Calculated properties

Pt4Ge3Si [Pm] by r²SCAN → ΔEf -0.52 eV/atom
Y4CTe2Se [P2/m] by r²SCAN → ΔEf -1.47 eV/atom
RaMg2OsH8 [P42/mmc] by r²SCAN → ΔEf -0.48 eV/atom
Zr4RuAu [P4/mmm] by PET-OMat-S (machine-learned potential) → ΔEf -0.42 eV/atom